Computed values

SCAN run on Cd4Te3S in P-43m finished: mixing energy relative to CdTe and CdS in the F-43m structure = 27.17 meV atom⁻¹